[DFT (r2SCAN)] mercury pyroantimonate (space group Fd-3m): electron Fröhlich coupling constant = 0.878, polaron binding energy for electrons = 49 meV, electron effective mass including polaronic renormalisation = 0.20 m₀
[r2SCAN+U] Li4MnSi2O7 (space group Cc): E above hull = 13 meV/atom, ρ_calc = 2.90 g/cm³
[DFT (r2SCAN)] YCo2Ge2 (space group I4/mmm): formation energy from the elements = -0.56 eV/atom
[PET-OMat-S (machine-learned potential)] ordered CdS0.4Se0.2Te0.4 (space group I4mm), at 2 GPa: cell volume per atom = 24.1 Å³/atom
[DFT (r2SCAN)] Pd3Au7 (space group C2/m), Pt at the Au position (site 3 of 4), 2.86% Pt-doped: density of states within about 0.4 eV of the Fermi energy = 0.385 states/eV per atom
[r2SCAN+SOC] potassium magnesium hydride (space group Pm-3m), conduction electrons: Seebeck coefficient at 600 K and a carrier concentration of 1e+18 cm⁻³ = -455 μV/K, Seebeck coefficient at 600 K and a carrier concentration of 1e+19 cm⁻³ = -262 μV/K, Seebeck coefficient at 600 K and a carrier concentration of 1e+20 cm⁻³ = -98 μV/K
[DFT-PBEsol] NbTi3Sb2P2 (space group P3m1): formation energy from the elements = -0.91 eV/atom
[optB86b-vdW] TlSnBi (space group P3m1) (remark: doubtful: it includes the strain energy of another functional's geometry): formation energy from the elements = 0.02 eV/atom
[HSE06+SOC] AgAuTe4 (space group P2/c), holes: Seebeck coefficient at 300 K and a carrier concentration of 1e+18 cm⁻³ = 66 μV/K, Seebeck coefficient at 300 K and a carrier concentration of 1e+19 cm⁻³ = 196 μV/K, Seebeck coefficient at 300 K and a carrier concentration of 1e+20 cm⁻³ = 88 μV/K, Seebeck coefficient at 300 K and a carrier concentration of 1e+21 cm⁻³ = 34 μV/K
[HSE06+BSE] palmierite-type barium orthovanadate: binding energy of the lowest zero-momentum exciton = 1.961 eV, lowest optically allowed excitonic transition energy = 4.032 eV, refractive index at 589 nm including excitonic effects = 1.999
[DFT (r2SCAN)] chalcopyrite cadmium tin arsenide, +1% axial strain in the [110] direction: average Poisson strain = -0.295 %
[r2SCAN+rVV10 shifted to the HSE06 gap] GdBi3O4Cl4 (space group Pmm2): static index of refraction (electronic only) = 2.26, high-frequency dielectric constant = 5.10, refractive index n (λ = 589 nm) = 2.33, double refraction at long wavelengths = 0.122, birefringence value (Δn) at λ = 589 nm = 0.132, Abbe number Vd = 24
[r2SCAN+U and HSE06] NaCoH2BP2O9 (space group P21/c): strongest infrared line wavenumber = 2857 cm-1, intensity of the strongest infrared line = 2993 km/mol, total infrared intensity = 14061 km/mol, highest longitudinal-optic (LO) polar mode frequency = 3592 cm-1
[DFT (r2SCAN)] MgPtTeO6 (space group P-31c): root-mean-square displacement of oxygen along the c axis at 298 K = 0.077 Å, u_rms of O perpendicular to c at 298 K = 0.070 Å
[r2SCAN+rVV10 and r2SCAN] ordered Hg0.125Cd0.875Te (space group F-43m): single-crystal elastic constant C11 = 53.4 GPa, single-crystal elastic constant C12 = 37.7 GPa, single-crystal elastic constant C44 = 19.4 GPa
[DFT (r2SCAN)] TiNb2O7 (space group Cm): K = 168 GPa
[DFT (r2SCAN)] Co3Ga2B2 (space group Cmmm): ρ_calc = 8.17 g/cm³, energy relative to competing phases = 131 meV/atom, crystal binding energy relative to isolated atoms = 4.73 eV/atom, electronic DOS g(EF) = 0.32 per eV per atom
[hybrid DFT (HSE06)] Ca3AlP3 (space group P21/c): theoretical lowest direct bandgap = 2.22 eV, theoretical energy gap including spin-orbit interaction = 2.21 eV
[DFT (r2SCAN)] Ba2RhPtGe (space group P4/nmm): Fermi-level DOS projected onto Ba 5d orbitals (per eV per Ba atom) = 0.42, Fermi-level DOS projected onto Rh 4d orbitals (per eV per Rh atom) = 0.35, Fermi-level DOS projected onto Pt 5d orbitals (per eV per Pt atom) = 0.043, Fermi-level DOS projected onto Ge 4s orbitals (per eV per Ge atom) = 0.010, Fermi-level DOS projected onto Ge 4p orbitals (per eV per Ge atom) = 0.25
[DFT (r2SCAN)] Heusler Co2TiGe: perceptual lightness L* = 78
[r2SCAN+rVV10] LaY2Se3 (space group P-3m1): optical absorption per unit volume of a small spherical particle in water between 400 and 700 nm = 48 μm²/μm³, optical absorption per unit volume of a small spherical particle in water between 700 and 1350 nm = 7.7 μm²/μm³
[hybrid DFT (HSE06)] Na6CuCl8 (space group I4/mmm): magnitude of the largest Cu magnetic moment within atomic spheres = 0.71 μ_B
[DFT (r2SCAN)] Cm2OS2 (space group P21/c): shortest Cm–O bond length = 2.31 Å, shortest Cm–S bond length = 2.82 Å
[r2SCAN with HSE06 band edges] β-boron oxide, Ge at the B position, in the growth limit that most favours this defect (remark: further charges may be stable): formation energy with the Fermi level at midgap = 3.77 eV